[r²SCAN] Ti2Pd3In2 [R-3m]: volume = 18.0 Å³/atom
[vdW-DF2] RbIF2 [C2/m]: volume = 29.9 Å³/atom
[r²SCAN] GdTa7O19 [P-6c2]: field gradient Vzz (Gd) = 0.70 ×10²¹ V/m², field gradient's asymmetry (Gd) = 0.00, quadrupole coupling size (Gd) = 21.5 MHz, highest NQR line (Gd) = 10.7 MHz
[r²SCAN] SrCaLa2Ni [P4/mmm] (remark: metallic, and in good metals electrons carry most of the heat): bulk over shear modulus = 2.18, longitudinal sound speed = 3.37 km/s, transverse sound speed = 1.80 km/s, mean sound speed = 2.01 km/s, Debye temperature = 180 K, minimum lattice thermal conductivity = 0.35 W/(m K)